Calculated properties

We ran r²SCAN on CuTh$_{2}$N$_{3}$ (Immm, No. 71) and found that its ΔE$_{f}$ is -1.3 eV atom⁻¹.

We ran GGA-PBEsol on GePbC$_{2}$ (P$\bar{4}$m2, No. 115) and found that its c$_{13}$ is 91.73 GPa, its c$_{33}$ is 222.9 GPa, its c$_{44}$ is 116.2 GPa, its isotropic Poisson ratio (VRH) is 0.221, its v$_{L}$ (polycrystal) is 5.508 km/s and its polycrystalline shear wave velocity is 3.298 km/s.

Experiment gives InP (F-43m) a thermal conductivity of 0.67 W/(cm K) (zincblende, 300 K, n-type, 7e15 to 2e17 cm-3, macrocrystalline). When zinc-blende InP (F-43m) is calculated with PET-OMAD-S (machine-learned potential), the lattice thermal conductivity (κ$_{xx}$ + κ$_{yy}$ + κ$_{zz}$)/3 at room temperature is 59.24 W/mK and the κ$_{l}$,avg (300 K, no isotope scattering) is 59.86 W/mK.

We ran PET-OMat-S+D3(BJ) (machine-learned potential) on an isolated sheet of PtS$_{2}$ (platinum disulphide) (P$\bar{3}$m1, No. 164) (3L) and found that its cleavage energy is 0.6 J m⁻².